Boltzmann equation in r2SCAN+rVV10, with Zn's mass set to 112.4 predicts that S1 Se1 Zn2 (space group P3m1) (temperature: 300, mass of: Zn, mass: 112.4) has a wave-like tunneling fraction of the lattice thermal conductivity at 300 K from the Boltzmann transport equation in r2SCAN with the mass of one element altered of 0.21 %, a Γ_4ph/Γ_total of heat-carrying phonons at 300 K (r2SCAN, BTE, mass of one element changed) of 24.6 %, a Λ50 at 300 K (phonon BTE, r2SCAN, mass of one element changed) of 644.1 nm, a BTE-calculated LTC along the a axis at 300 K using r2SCAN with one element assigned a different mass of 24.59 W/mK, a b-direction κph at 300 K from the Peierls–Boltzmann equation at the r²SCAN level, with one element assigned a different atomic mass of 24.59 W/mK and a lattice thermal conductivity along the c axis at 300 K (BTE, r2SCAN, one element's mass modified) of 27.24 W/mK.

Boltzmann equation in r2SCAN, with Mg's mass set to 65.4 predicts that corundum-type Mg4Ta2O9 (space group P-3c1) (temperature: 300, mass of: Mg, mass: 65.4) has a wave-like tunneling fraction of the lattice thermal conductivity at 300 K from the Boltzmann transport equation in r2SCAN with the mass of one element altered of 6.25 %, a Γ_4ph/Γ_total of heat-carrying phonons at 300 K (r2SCAN, BTE, mass of one element changed) of 4.8 %, a Λ50 at 300 K (phonon BTE, r2SCAN, mass of one element changed) of 71.4 nm, a BTE-calculated LTC along the a axis at 300 K using r2SCAN with one element assigned a different mass of 7.23 W/mK, a b-direction κph at 300 K from the Peierls–Boltzmann equation at the r²SCAN level, with one element assigned a different atomic mass of 7.23 W/mK and a lattice thermal conductivity along the c axis at 300 K (BTE, r2SCAN, one element's mass modified) of 8.25 W/mK.